Computed values

Mg$_{30}$CoSnO$_{32}$ (#123) was studied in r²SCAN+U, where its formation enthalpy equals -2.88 eV per atom.

ScIrSn (#216) was studied in WC, where its DOS within ~0.2 eV of E$_F$ equals 1.155 states/eV per atom and its mean Fermi speed equals 3.196 10⁵ m/s.

Within GAM, HgGaSe$_2$ (#140) (P = 8 GPa) is found to have a calculated band gap of 0.00 eV.

Ca$_2$Mg$_3$Ir$_2$Ga (#8) was studied in r2SCAN, where its small-sphere absorption in water over the 400–700 nm range equals 20 μm²/μm³ and its small-sphere absorption in water over the 700–1350 nm range equals 6.6 μm²/μm³.

Electron transport in K$_4$BeP$_2$ (#166) was studied in r²SCAN with spin–orbit coupling, where its S at carrier concentration 1e+18 cm⁻³ and T = 900 K equals -498 μV K⁻¹, its S at carrier concentration 1e+19 cm⁻³ and T = 900 K equals -302 μV K⁻¹ and its S at carrier concentration 1e+20 cm⁻³ and T = 900 K equals -130 μV K⁻¹.

C$_{16}$H$_{12}$O$_5$S (#2) was studied in HSE06, where its calculated minimum direct band gap equals 3.55 eV and its calculated electronic band gap E$_g$ with SOC included equals 3.53 eV.

NbVO$_4$F$_2$ (#1) was studied in r²SCAN+rVV10, where its calculated minimum direct band gap equals 2.53 eV.

PdSnF6 (R-3) (at 300 K) was studied in r2SCAN, where its phonon thermal conductivity (κ$_{ph}$) equals 5.3 W m-1 K-1, its lattice thermal conductivity without isotope scattering equals 5.3 W m-1 K-1, its κ$_{ph}$ with boundary scattering for 100 nm grains equals 4.0 W m-1 K-1, its lattice thermal diffusivity equals 2.1 mm²/s, its constant-volume heat capacity equals 2.48 MJ/(m³ K) and its heat-capacity-weighted mean anharmonic linewidth relative to frequency (%) equals 3.3.